formula; space group; theory; result
Ga₂InP₂Sb; Cm; vdW-DF-C09; "unit cell volume 299.5 Å³; number of formula units Z 2; volume per atom 24.96 Å³"
MnCl2; I-42d; r2SCAN+U; cell volume V (12 atoms) 339.0 Å³
AlIn₂PSb₂; I-4m2; DFT (PBEsol); unit cell volume (Z = 2) 355.0 Å³
PtK₂C₂; P-3m1; DFT (PBEsol); volume of the unit cell (5 atoms) 115.9 Å³